DFT results

B5 Be1 Hf3 (P-62m) | DFT-r2SCAN | lowest principal value of ρ_e-ph at room temperature from the r2SCAN functional 7.58 uOhm cm | r2SCAN electrical resistivity anisotropy ratio (max/min) 1.42 | electrical resistivity due to phonon scattering at 77 K, calculated with Ziman's formula and the r2SCAN functional 0.76 uOhm cm | r2SCAN phonon-limited TCR at room temperature 0.483 % per K | electron transport lifetime τ_tr at room temperature (Drude model, r2SCAN) 22.5 fs | Drude plasma frequency calculated with r2SCAN 5.09 eV
CaY4PtAu9 (I4mm) | DFT-r2SCAN | lowest principal value of ρ_e-ph at room temperature from the r2SCAN functional 14.60 uOhm cm | r2SCAN electrical resistivity anisotropy ratio (max/min) 1.20 | electrical resistivity due to phonon scattering at 77 K, calculated with Ziman's formula and the r2SCAN functional 3.28 uOhm cm | r2SCAN phonon-limited TCR at room temperature 0.344 % per K | electron transport lifetime τ_tr at room temperature (Drude model, r2SCAN) 17.4 fs | Drude plasma frequency calculated with r2SCAN 4.27 eV
ordered Ta0.5Nb0.5 (Pm-3m) | DFT-r2SCAN | lowest principal value of ρ_e-ph at room temperature from the r2SCAN functional 16.39 uOhm cm | r2SCAN electrical resistivity anisotropy ratio (max/min) 1.00 | electrical resistivity due to phonon scattering at 77 K, calculated with Ziman's formula and the r2SCAN functional 2.94 uOhm cm | r2SCAN phonon-limited TCR at room temperature 0.353 % per K | electron transport lifetime τ_tr at room temperature (Drude model, r2SCAN) 3.7 fs | Drude plasma frequency calculated with r2SCAN 9.01 eV
N2 V3 (R-3c) | DFT-r2SCAN | lowest principal value of ρ_e-ph at room temperature from the r2SCAN functional 52.86 uOhm cm | r2SCAN electrical resistivity anisotropy ratio (max/min) 1.04 | electrical resistivity due to phonon scattering at 77 K, calculated with Ziman's formula and the r2SCAN functional 4.01 uOhm cm | r2SCAN phonon-limited TCR at room temperature 0.437 % per K | electron transport lifetime τ_tr at room temperature (Drude model, r2SCAN) 7.7 fs | Drude plasma frequency calculated with r2SCAN 3.41 eV
S4 Sc3 (Cmmm) | DFT-r2SCAN | lowest principal value of ρ_e-ph at room temperature from the r2SCAN functional 22.59 uOhm cm
Se1 Ta2 (C2/m) | DFT-r2SCAN | lowest principal value of ρ_e-ph at room temperature from the r2SCAN functional 65.86 uOhm cm | r2SCAN electrical resistivity anisotropy ratio (max/min) 1.83 | electrical resistivity due to phonon scattering at 77 K, calculated with Ziman's formula and the r2SCAN functional 15.33 uOhm cm | r2SCAN phonon-limited TCR at room temperature 0.355 % per K | electron transport lifetime τ_tr at room temperature (Drude model, r2SCAN) 7.2 fs | Drude plasma frequency calculated with r2SCAN 2.77 eV